{"compound": "Ga2Ir3Zn", "space_group": "P4/mmm, #123", "system": "(110)-oriented surface, slab thickness = 4.3 Å", "method": "r2SCAN+SOC", "density of states within about 0.2 eV of the Fermi energy [states/eV per atom]": 0.977}
{"compound": "Ag2Au6InSb", "space_group": "C2, #5", "method": "AM05", "density of states within about 0.2 eV of the Fermi energy [states/eV per atom]": 0.260}
{"compound": "Au3In3Sn", "space_group": "R-3, #148", "system": "(10-11)-oriented surface, slab thickness = 13.1 Å", "method": "r2SCAN+SOC", "remark": "doubtful", "density of states within about 0.2 eV of the Fermi energy [states/eV per atom]": 0.379}
{"compound": "In2NSc2", "space_group": "R-3m, #166", "method": "LDA", "density of states within about 0.2 eV of the Fermi energy [states/eV per atom]": 0.589}
{"compound": "C4MoNbW2", "space_group": "Cmm2, #35", "method": "LDA", "density of states within about 0.2 eV of the Fermi energy [states/eV per atom]": 0.369}
{"compound": "MoN4Ti2V", "space_group": "P3m1, #156", "system": "lattice fixed to that of Cr2MoVN4", "method": "GGA-PBEsol", "density of states within about 0.2 eV of the Fermi energy [states/eV per atom]": 0.593}
{"compound": "Ti5Ir3", "space_group": "P4/mmm", "method": "vdW-DF-C09", "density of states within about 0.2 eV of the Fermi energy [states/eV per atom]": 0.665}
{"compound": "rock salt CdTe", "space_group": "Fm-3m, #225", "method": "rMS-RPBEl", "density of states within about 0.2 eV of the Fermi energy [states/eV per atom]": 0.465, "Fermi-surface average of vF [10⁵ m/s]": 5.547}
{"compound": "C2Hf3N2Zr", "space_group": "P-6m2, #187", "method": "GGA-PBEsol", "density of states within about 0.2 eV of the Fermi energy [states/eV per atom]": 0.234}
{"compound": "HoCuPb", "space_group": "P63mc", "method": "HSE06", "density of states within about 0.2 eV of the Fermi energy [states/eV per atom]": 1.499, "spin polarization near the Fermi level [%]": -79.90, "maximum local spin moment [μ_B]": 3.498}
{"compound": "PoY", "space_group": "Fm-3m, #225", "system": "(001)-oriented surface, slab thickness = 9.4 Å", "method": "r2SCAN+rVV10", "density of states within about 0.2 eV of the Fermi energy [states/eV per atom]": 0.527}
{"compound": "AlAuMo", "space_group": "I4mm, #107", "method": "HSE12s", "density of states within about 0.2 eV of the Fermi energy [states/eV per atom]": 0.370, "Fermi-surface average of vF [10⁵ m/s]": 4.944}